Calculated properties

cubic Sc4NiGa12 (Im-3m, no. 229) / r2SCAN / single-crystal elastic constant C11 174 GPa / single-crystal elastic constant C12 53.9 GPa / single-crystal elastic constant C44 54.8 GPa
tetragonal Co2MnGa (P4/mmm, no. 123) / r2SCAN / single-crystal elastic constant C11 344 GPa / single-crystal elastic constant C12 64.2 GPa / single-crystal elastic constant C13 149 GPa / single-crystal elastic constant C33 249 GPa / single-crystal elastic constant C44 141 GPa / single-crystal elastic constant C66 52.0 GPa